[r2SCAN+rVV10] BaCsP (Pbcn): shear modulus = 11 GPa, modulus of elasticity = 29 GPa
[r2SCAN+U+rVV10] FeLiI₄ (P4̄2c): dNN(Fe–I) = 2.57 Å, dNN(Li–I) = 2.74 Å
[r2SCAN+rVV10] non-crystalline Si₁₇Se₈₃ (at.%) (remark: a learned potential made the glass): harmonic cV at 500 K = 0.343 J/g·K, harmonic cV at 600 K = 0.346 J/g·K
[r2SCAN+rVV10] amorphous Sb35Se38Te27 (remark: a learned potential made the glass): average Sb Born effective charge Z* = 3.52 e, average Se Born effective charge Z* = -2.35 e, average Te Born effective charge Z* = -1.25 e
[hybrid DFT (HSE06)] Ir2BiAsS2 (P21): calculated Eg^dir = 2.015 eV, hole effective mass (harmonic mean over directions) = 0.410 m_0
[DFT (r2SCAN)] PtRh₂ (P3̄m1): σ_abs/V for a small spherical nanoparticle in water at λ = 400–700 nm = 7.2 μm²/μm³, σ_abs/V for a small spherical nanoparticle in water at λ = 700–1350 nm = 1.4 μm²/μm³
[DFT (r2SCAN)] Ga₁₂Hf₃Sc (P4mm): σ_abs/V for a small spherical nanoparticle in water at λ = 400–700 nm = 8.2 μm²/μm³, σ_abs/V for a small spherical nanoparticle in water at λ = 700–1350 nm = 3.3 μm²/μm³
[DFT (r2SCAN)] ZnPt₂TiLa (I4̄m2), (100) plane strained biaxially by +2.25%: lowest zone-center optical phonon frequency (negative if imaginary) = 72.76 cm^-1